Calculated properties

Within Boltzmann equation in the hybrid HSE06+D3, ZrGeTe4 (space group Cmc21) (temperature: 300) (remark: relaxed again to a volume 10% smaller than its try's) is found to have a mean lattice thermal conductivity at 300 K by the Boltzmann equation in HSE06 of 3.99 W/(m K), a lattice thermal conductivity in its worst direction at 300 K by the Boltzmann equation in HSE06 of 1.772 W/(m K), a ratio of the best direction's lattice thermal conductivity to the worst's at 300 K by the Boltzmann equation in HSE06 of 3.96, a mean width of the phonons, as a share of their frequency, at 300 K by the Boltzmann equation in HSE06 of 1.11 % and a share of the lattice thermal conductivity that is tunnelling between modes at 300 K by the Boltzmann equation in HSE06 of 1.72 %.